HSE06 + SOC run on Bi₃AsTe₆ in R3m, no. 160 finished: S_undoped(300 K) with DOS scattering = -157 μV/K, S_undoped(600 K) with DOS scattering = -86 μV/K, S_undoped(900 K) with DOS scattering = -70 μV/K
r²SCAN run on dicesium chromate (Cs₂CrO₄) in Pnma, no. 62 finished: stiffness coefficient c11 = 42.9 GPa, stiffness coefficient c12 = 18.1 GPa, stiffness coefficient c13 = 17.2 GPa, stiffness coefficient c22 = 42.0 GPa, stiffness coefficient c23 = 16.9 GPa, stiffness coefficient c33 = 39.4 GPa
r²SCAN+rVV10 run on cubic MgO(100)/cubic Ir(100) interface (remark: an idealized interface; this method failed its lab check) finished: clamped-ion inverse interface capacitance = -2.2 m²/F, frozen-ion interfacial contribution to the equivalent oxide thickness = -0.7 angstrom
r²SCAN run on TlSc₃(BO₃)₄ in R32, no. 155 finished: root-mean-square displacement of thallium along the c axis at 298 K = 0.084 angstrom, 298 K rms displacement ⟨u_⊥c²⟩^(1/2) of thallium atoms = 0.079 angstrom, root-mean-square displacement of scandium along the c axis at 298 K = 0.072 angstrom, 298 K rms displacement ⟨u_⊥c²⟩^(1/2) of scandium atoms = 0.066 angstrom, root-mean-square displacement of boron along the c axis at 298 K = 0.084 angstrom, 298 K rms displacement ⟨u_⊥c²⟩^(1/2) of boron atoms = 0.069 angstrom
r²SCAN+U run on Ta₂V₄O₉ in P3̄c1, no. 165 finished: shear modulus = 85 GPa, Young's modulus E = 220 GPa
HSE06 + SOC run on C₅H₅N₂NaO₄ in P1̄, no. 2, electrons (remark: The electrons are so heavy that they may hop rather than move in bands, which the calculation assumes) finished: Seebeck coefficient (1e+18 cm⁻³ doping, 900 K) = -791 μV/K, Seebeck coefficient (1e+19 cm⁻³ doping, 900 K) = -592 μV/K, Seebeck coefficient (1e+20 cm⁻³ doping, 900 K) = -393 μV/K, Seebeck coefficient (1e+21 cm⁻³ doping, 900 K) = -190 μV/K
GGA-PBEsol run on Mg3ZnSi2O8 in P-3m1 finished: GH = 50.64 GPa, VRH Young's modulus = 134.0 GPa, elastic stiffness c11 = 167.1 GPa, elastic stiffness c12 = 106.8 GPa, elastic stiffness c13 = 68.46 GPa
r²SCAN run on LaPtAgAl₅ in Imm2, no. 44 finished: E_f = -0.62 eV/atom
r²SCAN run on HfZr₂TaN₄ in P2/m, no. 10 finished: stiffness coefficient c44 = 207 GPa, stiffness coefficient c55 = 205 GPa, stiffness coefficient c66 = 161 GPa, stiffness coefficient c15 = -61.1 GPa, stiffness coefficient c25 = 61.2 GPa, stiffness coefficient c35 = 0.7 GPa
LDA run on HfCo₄Ge₆ in I4̄2m, no. 121 finished: average DOS within approximately ±0.4 eV of the Fermi level = 0.519 states/eV per atom
HSE run on BaAgSnTe₃ in P2₁/m, no. 11 finished: calculated band-gap energy (incl. SOC) = 0.00 eV
r²SCAN run on NiRh₄Ir₄ in I4/mmm, no. 139 finished: E_f = -0.01 eV/atom
HSE run on CeHf3Zr4O16 in I-4m2 finished: calculated band-gap energy (incl. SOC) = 3.67 eV
GGA-PBEsol run on BeAcGeH in P3m1, no. 156, neutral Va_Ge center, 36 atoms per supercell, pure elements as reference finished: formation energy E_f = 3.55 eV
r²SCAN run on ScZrAuIn in P4mm, no. 99 finished: unscreened free-electron (Drude) plasma energy = 4.04 eV, unscreened plasma energy (minimum over polarisation directions) = 3.93 eV, lowest plasmon energy = 13.10 eV, quasi-static Q_LSPR (−ε1/ε2) at 633 nm = 0.00, solar absorptance at zero transmittance = 44 %, daylight transmission at 10 nm thickness = 33 %
r²SCAN+rVV10 run on Y₄PTeSe₂ in P2/m, no. 10 finished: daylight transmission at 10 nm thickness = 69 %, hyperbolic window width = 0.50 eV, mean ε2 over 800–2500 nm (interband only, no Drude term) = 14
r²SCAN run on 4H-carborundum in P6₃mc, no. 186, (P_C–O_C) defect complex finished: pairing energy (positive = bound) for O_C (q = +2) + P_C (q = +1) ⇌ (O_C–P_C) (q = +3) = -0.83 eV, pairing energy (positive = bound) for O_C (q = 0) + P_C (q = +1) ⇌ (O_C–P_C) (q = +1) = 1.08 eV
r²SCAN run on Y₂Pt₄AlSn₃ in P4̄m2, no. 115 finished: density of states at the Fermi level with spin-orbit coupling = 0.50 per eV per atom
r²SCAN run on InPuSn₂Cl₈ in P1̄, no. 2, 119Sn Mössbauer spectrum finished: Sn Mössbauer shift δ (w.r.t. CaSnO₃ or SnO₂) = 3.95 mm/s, quadrupole splitting (QS) at the Sn site = 1.26 mm/s, electric field gradient Vzz at Sn = -15.0 ×10²¹ V/m², asymmetry parameter η of the Sn EFG tensor = 0.27
r²SCAN+U run on manganotapiolite (manganese(II) tantalate) finished: stiffness coefficient c11 = 254 GPa, stiffness coefficient c12 = 166 GPa, stiffness coefficient c13 = 138 GPa, stiffness coefficient c33 = 391 GPa, stiffness coefficient c44 = 77.1 GPa, stiffness coefficient c66 = 186 GPa
r²SCAN with HSE06 band edges run on yttrium oxide fluoride (YOF) in Pnma, no. 62, S_F center, at the allowed chemical potentials that minimize its formation energy (remark: further charges may be stable) finished: charge-state +3 formation energy (EF at the VB maximum) = -2.48 eV, charge-state 0 formation energy (EF at the VB maximum) = 2.67 eV, charge-state -1 formation energy (EF at the VB maximum) = 4.59 eV
r²SCAN+U+rVV10 run on RbKMnBr₄ in P2₁/m, no. 11 finished: E_f = -1.67 eV/atom
r²SCAN+rVV10 with HSE06 band edges run on monoclinic As₂Se₃(010)/rhombohedral KBiS₂(101̄4) heterojunction finished: hole barrier from As₂Se₃ into KBiS₂ = -0.0126 eV, electron barrier from KBiS₂ into As₂Se₃ = 0.259 eV
r²SCAN+rVV10 run on Ba₂Ca₂BiAsO in I4mm, no. 107, absolute temperature 300 K finished: frequency ω at which the normalized cumulative κL reaches 50% = 35 cm⁻¹, frequency ω at which the normalized cumulative κL reaches 90% = 178 cm⁻¹
r²SCAN+rVV10 shifted to the HSE06 gap run on SrZnSbI in R3̄m, no. 166 finished: zero-frequency electronic refractive index = 2.79, ε∞ = 7.78, refractive index at a wavelength of 589 nm = 3.04, static electronic birefringence = 0.259, Δn(589 nm) = 0.207, photon energy at which the direct absorption coefficient reaches 1 μm⁻¹ = 1.40 eV
r²SCAN run on FrSr₂Nb₃O₁₀ in P4/mmm, no. 123 finished: calculated bandgap energy = 1.96 eV
r²SCAN run on orthorhombic Mo₉Se₁₁, Mo and Se on each other's sites, charge: 0 (remark: ends as another defect, in which an exchanged atom lies far from the site that it was given) finished: formation energy of a pair of neighbouring anti-site defects = 3.72 eV
r²SCAN run on OsGa2 in Fddd finished: electron band mass = 1.30 m_0
r²SCAN run on FePS in P2₁/c, no. 14 finished: compression modulus = 170 GPa
AM05 run on CoMn₇ in Fm3̄m, no. 225 finished: average DOS within approximately ±0.2 eV of the Fermi level = 1.341 states/eV per atom, spin polarization near the Fermi level = 2.75 %, maximum local spin moment = 0.715 Bohr magnetons
r²SCAN+rVV10 run on FrAcMnSe₃ in Cmcm, no. 63 finished: energy above the convex hull = 41 meV/atom, calculated density = 5.80 g cm⁻³, E_form (SOC) = -1.679 eV/atom
r²SCAN+rVV10 run on In2TeSe in P-6m2 finished: calculated density = 5.58 g cm⁻³, E_compound − E_competing phases = 19 meV/atom, cohesive energy = 3.15 eV/atom